DFT results

| Formula | Symmetry | Theory | Volume of the conventional unit cell (Z = 4) [Å³] |
|---|---|---|---|
| delta-ZrH$_2$ | Fm$\bar{3}$m | SevenNet-l3i5 (machine-learned potential) | 112.1 |